{"compound": "Mg₂O₄Si", "space_group": "No. 227", "system": "antisite silicon on the magnesium sublattice", "method": "r2SCAN with HSE06 band edges", "zero-phonon line for hole capture in charge state 0 [eV]": 4.74, "structural relaxation energy after a defect of charge 0 captures a hole [eV]": 1.76, "⟨ħω⟩ (h⁺ capture, initial q = 0) [meV]": 78, "lower limit on the Huang–Rhys factor for hole capture by a center of charge 0": 22.6, "crossing-point barrier for nonradiative multiphonon hole capture by the center in charge state 0 [eV]": 1.26, "luminescence band maximum for radiative capture of a hole by the defect with charge 0 [eV]": 2.98}
{"compound": "BrCa₂H₂IO₂", "space_group": "No. 8", "method": "r²SCAN", "formation energy from the elements [eV per atom]": -2.09}
{"compound": "Co₄Ga₂MnV", "space_group": "No. 166", "method": "r²SCAN", "remark": "metallic, and in good metals electrons carry most of the heat", "K/G": 1.85, "longitudinal sound velocity [km/s]": 6.18, "transverse speed of sound [km/s]": 3.46, "average sound velocity [km/s]": 3.85, "Debye characteristic temperature [K]": 505, "minimum lattice thermal conductivity κ_min [W/m-K]": 1.4}
{"compound": "Ag₃PdTi₈", "space_group": "No. 123", "method": "r²SCAN", "elastic shear modulus [GPa]": 51.9, "Young's modulus [GPa]": 137, "Poisson's ratio σ": 0.32, "density ρ [g/cc]": 6.69, "B [GPa]": 127, "elastic anisotropy (universal index)": 1.8}
{"compound": "Ca4Au3Si", "space_group": "Pmm2", "method": "r²SCAN", "interband part of Im ε(ω) at a photon energy of 3 eV": 8.2, "interband part of Im ε(ω) at a photon energy of 5 eV": 5.4}
{"compound": "Ga₂I₈Pd", "space_group": "No. 12", "method": "r2SCAN+rVV10", "elastic tensor component C11 [GPa]": 28.0, "elastic tensor component C12 [GPa]": 4.5, "elastic tensor component C13 [GPa]": 11.2, "elastic tensor component C22 [GPa]": 13.0, "elastic tensor component C23 [GPa]": 4.9, "elastic tensor component C33 [GPa]": 21.2}
{"compound": "La8Co3Pd2", "space_group": "C2/m", "method": "r²SCAN", "lanthanum 5d density of states at the Fermi energy per eV per lanthanum atom": 0.86, "lanthanum 4f density of states at the Fermi energy per eV per lanthanum atom": 0.080, "cobalt 3d density of states at the Fermi energy per eV per cobalt atom": 0.24, "palladium 4d density of states at the Fermi energy per eV per palladium atom": 0.086}
{"compound": "InMgS₄Y", "space_group": "No. 74", "method": "r2SCAN+SOC", "remark": "The undoped crystal's own electrons and holes change the coefficient by 10 μV/K or more up to 10¹⁸ per cm³ at 900 K, and the second set's often at heavier doping and lower temperature too. Those values hang on the gap, and on giving electrons and holes the same relaxation time. r2SCAN usually makes a gap too narrow. HSE06 gives these bands a gap of 1.69 eV", "Seebeck coefficient Sa of the undoped material at 600 K [μV/K]": -756, "Seebeck coefficient Sa of the undoped material at 900 K [μV/K]": -486, "intrinsic Seebeck coefficient along the b axis at 600 K [μV/K]": -663, "intrinsic Seebeck coefficient along the b axis at 900 K [μV/K]": -450, "Sc (undoped, 600 K) [μV/K]": -676, "Sc (undoped, 900 K) [μV/K]": -458}
{"compound": "Co₂F₆Ni", "space_group": "No. 136", "method": "r2SCAN+U", "formation energy from the elements [eV per atom]": -2.35}
{"compound": "ordered Ga₀.₅Al₀.₅N", "space_group": "No. 26", "method": "r²SCAN", "elastic shear modulus [GPa]": 122, "Young's modulus [GPa]": 306}
{"compound": "Cu₆SiZn", "space_group": "No. 225", "system": "(110) slab", "method": "r²SCAN", "vacuum work function [eV]": 4.54}
{"compound": "AlLuO₃", "space_group": "No. 140", "system": "positive charge carriers (holes)", "method": "r2SCAN+SOC", "max. power factor/τ (T = 300 K) [×10¹⁰ W/(m K² s)]": 35, "max. power factor/τ (T = 600 K) [×10¹⁰ W/(m K² s)]": 63, "max. power factor/τ (T = 900 K) [×10¹⁰ W/(m K² s)]": 74}
{"compound": "Cl₆K₂S", "space_group": "No. 12", "method": "CAM-B3LYP", "calculated max. energy gap near EF [eV]": 5.316, "calculated energy gap between occupied and unoccupied states [eV]": 5.316}
{"compound": "Al₃Ti gate on amorphous HfO₂", "method": "r²SCAN", "remark": "a learned potential made the glass", "vacuum work function of the separated metal slab [eV]": 4.070, "unrelaxed work of separation [J/m²]": 2.187}
{"compound": "B₄CaH₂₀N₂", "space_group": "No. 41", "method": "r2SCAN+rVV10", "electron occupation of the 2p subshell per boron atom": 2.6, "centroid of the occupied B 2p PDOS (E_VBM = 0) [eV]": -1.21, "electron occupation of the 2p subshell per nitrogen atom": 4.2, "centroid of the occupied N 2p PDOS (E_VBM = 0) [eV]": -5.82, "electron occupation of the 1s subshell per hydrogen atom": 0.9, "centroid of the occupied H 1s PDOS (E_VBM = 0) [eV]": -2.91}
{"compound": "AuBaS₆", "space_group": "No. 2", "method": "r2SCAN+rVV10", "elastic shear modulus [GPa]": 17.5, "Young's modulus [GPa]": 43.5, "Poisson's ratio σ": 0.24, "density ρ [g/cc]": 4.50, "B [GPa]": 24.5, "elastic anisotropy (universal index)": 2.4}
{"compound": "monazite-type AsBiO₄", "system": "tin substituting for bismuth", "method": "r2SCAN with HSE06 band edges", "zero-phonon line for electron capture in charge state 0 [eV]": 2.48, "lattice relaxation energy for electron capture by the 0 charge state [eV]": 1.20, "mean phonon energy ħω for electron capture at q = 0 [meV]": 49, "Huang–Rhys factor (lower bound) for electron capture in the 0 charge state": 24.5, "classical ΔEb for nonradiative electron capture at charge 0 [eV]": 0.34, "luminescence band maximum for radiative capture of an electron by the defect with charge 0 [eV]": 1.27}
{"compound": "Cd₂F₆Rb", "space_group": "No. 162", "method": "r²SCAN", "magnetic moment at the Cd site [μB]": 0.11, "magnetic moment at the F site [μB]": 0.14}
{"compound": "AgNTi₂", "space_group": "No. 63", "method": "r²SCAN", "Drude plasma frequency [eV]": 2.67, "√⟨v_F²⟩ [×10⁵ m/s]": 2.96, "λ × ρ0 [×10⁻¹⁶ Ω m²]": 22.2, "ħω_p,min [eV]": 1.85, "largest principal value of ωp [eV]": 3.29, "figure of merit ρλ along the optimal transport axis [×10⁻¹⁶ Ω m²]": 14.9}
{"compound": "Sn2Se3", "space_group": "P-3m1", "method": "optB88-vdW", "mean density of states in a window of roughly ±0.2 eV centred on EF [states/eV per atom]": 0.475}
{"compound": "TaMoS4", "space_group": "Pm", "method": "r2SCAN+rVV10 shifted to the HSE06 gap", "calculated absorption threshold measured from the band-gap energy [eV]": 0.15, "direct absorption onset at α = 10 μm⁻¹ [eV]": 0.74, "α_direct at λ = 589 nm [per μm]": 1.3, "ideal solar conversion efficiency of a 0.5 micron thick PV cell without phonon-assisted absorption [%]": 16.5}
{"compound": "SrBi6O4(PO4)4", "space_group": "P-1", "system": "at 300 K", "method": "r²SCAN", "lattice thermal conductivity κL in the a direction [W/m-K]": 1.2, "κph ∥ b [W/m-K]": 1.0, "lattice thermal conductivity κl in the c direction [W/m-K]": 1.1}
{"compound": "HgPb₂Sn₂Te₅", "space_group": "No. 44", "method": "r²SCAN", "lowest q = 0 optical phonon frequency ν_opt (minus sign if imaginary) [cm^-1]": -27.60}
{"compound": "As₄Cd₂Cu₂Sr₃", "space_group": "No. 164", "method": "r²SCAN", "ΔE_hull [meV/atom]": 13, "atomization energy per atom [eV per atom]": 3.30, "density ρ [g/cc]": 5.79}
{"compound": "B₅Os₃Sr₂", "space_group": "No. 5", "method": "r²SCAN", "real relative permittivity (n² − k²) at 633 nm": 8.6, "ε2 at 633 nm": 12}
{"compound": "ordered BaTe₀.₆S₀.₂Se₀.₂", "space_group": "No. 8", "method": "r²SCAN", "lowest q = 0 optical phonon frequency ν_opt (minus sign if imaginary) [cm^-1]": 45.93}
{"compound": "PtS2", "space_group": "R-3m", "system": "electrons", "method": "r2SCAN+SOC", "remark": "The undoped crystal's own electrons and holes change the coefficient by 10 μV/K or more up to 10¹⁸ per cm³ at 900 K, and the second set's often at heavier doping and lower temperature too. Those values hang on the gap, and on giving electrons and holes the same relaxation time. r2SCAN usually makes a gap too narrow. HSE06 gives these bands a gap of 1.77 eV", "max. power factor/τ (T = 300 K) [×10¹⁰ W/(m K² s)]": 31, "max. power factor/τ (T = 600 K) [×10¹⁰ W/(m K² s)]": 90, "max. power factor/τ (T = 900 K) [×10¹⁰ W/(m K² s)]": 140}
{"compound": "AuF₅Rh", "space_group": "No. 15", "method": "HSE", "max abs(m) in Au atomic spheres [μB]": 0.60}
{"compound": "CuNdS₂", "space_group": "No. 14", "system": "chlorine substituting for sulfur, at (0.09, 0.73, 0.5), Wyckoff 4e, for the growth condition that minimizes the defect's E_f", "method": "r2SCAN with HSE06 band edges", "defect formation energy at mid-gap [eV]": 0.80}
{"compound": "MoNi₃Ru₃Ti", "space_group": "No. 99", "method": "DFT-LDA", "mean density of states in a window of roughly ±0.2 eV centred on EF [states/eV per atom]": 0.766}
{"compound": "IrP₂", "space_group": "No. 14", "system": "T = 600 K", "method": "r²SCAN", "median phonon MFP for thermal transport [nm]": 130, "median group velocity of heat-carrying phonons [km/s]": 3.5, "thermal-conductivity-weighted median phonon lifetime [ps]": 33}
{"compound": "CrN₂Sr", "space_group": "No. 14", "method": "r²SCAN", "ΔE_hull [meV/atom]": 82, "atomization energy per atom [eV per atom]": 4.67, "density ρ [g/cc]": 4.69}